Calculated properties

Q: What does r²SCAN+rVV10 give for the (100) surface of Sc4SbTe3 (space group I4/mmm)?
A: The work function is 3.27 eV.

Q: What does r²SCAN give for a (1 1 1) slab of Ge6Ir7Sc4 (space group Im-3m) (3 Ge termination above Sc4Ir6)?
A: The work function is 4.56 eV.

Q: What does r²SCAN give for a (0 0 1) slab of Al3La2MgPd4 (space group P-4m2) (La termination above Al)?
A: The work function is 2.22 eV.

Task: estimate the r²SCAN result for a (1 0 0) slab of Ge8Pd21 (space group I41/a) (PdGe termination above 2 Pd).
Answer: work function 4.74 eV

Q: What does r²SCAN give for a (1 1 1) slab of B2Mo3 (space group P4/mbm)?
A: The work function is 4.77 eV.

Task: estimate the r²SCAN result for a (1 3 0) slab of P2SSc3 (space group Immm).
Answer: work function 3.40 eV

Q: What does HSE give for a (11-20) slab of AlSr (space group R-3m) (d_slab = 8.9 Å)?
A: The work function is 3.19 eV.

Task: estimate the r²SCAN result for the (001) surface of Sr2IrPd3Sn4 (space group P-4m2) (ending in half a plane of Sr over Pd).
Answer: work function 1.97 eV

Q: What does r²SCAN give for a (1 1 0) slab of Ag3Li6Sn (space group P4/mmm)?
A: The work function is 3.51 eV.

Task: estimate the MS0 result for a (0 1 0) slab of Ag4AlAu (space group Cmmm) (d_slab = 6.3 Å) (remark: doubtful: the k-mesh, or the interpolation on it, may be too coarse).
Answer: work function 4.41 eV

Task: estimate the MGGAC result for a (1 1 0) slab of Ir3Sc2Y (space group P4/mmm) (d_slab = 9.1 Å).
Answer: work function 4.04 eV

Task: estimate the HSE12s result for a (1 1 0) slab of AlMoRu (space group I4mm) (d_slab = 6.2 Å).
Answer: work function 4.50 eV

Task: estimate the r²SCAN result for a (1 0 1) slab of CoFeP (space group Pnma).
Answer: work function 4.51 eV

In the lab, the (100) surface of LaB6 (Pm-3m) shows a work function of 2.6 eV (single crystal, (100) face).
Q: What does r²SCAN give for a (1 0 0) slab of lanthanum hexaboride (space group Pm-3m) (a half layer of La termination above B)?
A: The work function is 3.68 eV.

Q: What does r²SCAN give for a (1 0 5) slab of BiLu2O2 (space group I4/mmm)?
A: The work function is 3.91 eV.

Task: estimate the GGA-PBEsol result for the (102) surface of Sr2NbO4 (space group I4/mmm).
Answer: work function 2.79 eV

Task: estimate the optPBE-vdW result for the (110) surface of Y4RuPt3 (space group P4/mmm) (4.8 Å film).
Answer: work function 3.18 eV

Q: What does GGA-PBEsol give for a (11-20) slab of Au2Ge2MgSr (space group P-3m1) (d_slab = 4.4 Å)?
A: The work function is 4.07 eV.

Q: What does r²SCAN give for a (1 0 0) slab of Ga3Mn (space group P42/mnm) (2 Ga termination above Mn)?
A: The work function is 4.14 eV.

Q: What does r²SCAN+SOC give for the (111) surface of Pd6Ag2B (space group Fm-3m) (18.5 Å film)?
A: The work function is 4.89 eV.

Task: estimate the HSE result for a (1 0 0) slab of MgPd2 (space group Pnma) (d_slab = 10.9 Å).
Answer: work function 4.34 eV

Q: What does r²SCAN give for the (10-16) surface of Mn3Bi2Sb (space group P63/mmc)?
A: The work function is 4.30 eV.

Q: What does r²SCAN+rVV10 give for the (101) surface of In3Se2 (space group Fdd2) (ending in half a plane of In over Se)?
A: The work function is 4.24 eV.

Task: estimate the HSE result for a (1 1 0) slab of As4La5S (space group I4/mmm) (d_slab = 6.1 Å).
Answer: work function 2.64 eV

Task: estimate the r²SCAN+rVV10 result for the (211) surface of Tb4Bi3 (space group I-43d) (ending in Tb over Tb and Bi).
Answer: work function 2.77 eV

Q: What does r²SCAN+rVV10 give for a (1 2 0) slab of Hf3Sn (space group P42/n)?
A: The work function is 3.77 eV.

Q: What does r²SCAN give for a (1 0 1) slab of T2-B2SiV5 (V termination above Si)?
A: The work function is 3.78 eV.

Q: What does r²SCAN give for the (110) surface of Fe3Al (space group P4/mmm)?
A: The work function is 4.76 eV.

Task: estimate the GGA-PBEsol result for a (11-20) slab of Au4BaLa (space group P6/mmm) (d_slab = 7.1 Å).
Answer: work function 3.49 eV

Q: What does r²SCAN+rVV10 give for a (0 0 1) slab of Ba7Se5Te (space group Cmcm) (Ba termination above Se, Ba and Se)?
A: The work function is 2.30 eV.

Task: estimate the r²SCAN result for the (101) surface of LaRh2Si2N (space group I4/mmm) (ending in La over Rh).
Answer: work function 2.44 eV

Q: What does r²SCAN give for a (0001) slab of Al8C7Zr (space group R-3m) (Al termination above C, Al and C)?
A: The work function is 4.07 eV.